We ran r2SCAN+rVV10 with HSE06 band edges on a native vanadium interstitial in alphaII-VO(PO$_{4}$) (remark: further charges may be stable) and found that its unpaired-spin count for q = +5 is 0.00, its unpaired-spin count for q = +4 is 1, its unpaired-spin count for q = +3 is 2, its unpaired-spin count for q = +2 is 3 and its unpaired-spin count for q = +1 is 4.

When a substitutional Cu impurity at the Hf site (CuHf) in monoclinic HfO$_{2}$ is calculated with r2SCAN with HSE06 band edges (remark: further charges may be stable), the unpaired-spin count for q = +3 is 0.00, the unpaired-spin count for q = +2 is 1, the unpaired-spin count for q = -2 is 1 and the unpaired-spin count for q = -3 is 0.00.